Simulation summary

Compound  Symmetry  Case  Functional  Result
L12 Al3Sc  -  -  r²SCAN  permittivity at 633 nm (ε1) 11; permittivity at 633 nm (ε2) 35
LaRhIrGa2  P4/nmm  -  r²SCAN  wavelength (dip in reflectance) 650 nm; reflectance (dip in reflectance) 51 %
Mo2P3  P-6m2, no. 187  -  optPBE-vdW  density of states within about 0.2 eV of the Fermi level 0.234 states/eV per atom
Sr2Sc2(B2O5)(BO3)2  P-1  B vacancy, site 2i at 0.15 0.84 0.9  r2SCAN with HSE06 band edges  unpaired electrons (charge +2) 1; unpaired electrons (charge +1) 2; unpaired electrons (charge 0) 1; unpaired electrons (charge -1) 0.00; unpaired electrons (charge -3) 0.00
PdPt2Sb2  R-3m  +2% uniaxial strain along [11-20], other dimensions held  WC  density of states within about 0.2 eV of the Fermi level 0.382 states/eV per atom
(2 0 -3) In4CaNaN4 surface  P2/m, no. 10  -  r2SCAN+rVV10  work function 4.00 eV
InAgF5  Immm, no. 71  -  r²SCAN  magnetic moment 0.00 μB/atom
Ti4Cu5Pt  P3m1, no. 156  -  PBEsol+DMFT  largest lasting moment of a d shell in the paramagnet 0.213 μB; largest instantaneous moment of a d shell 1.693 μB; mass enhancement of the quasiparticles 1.166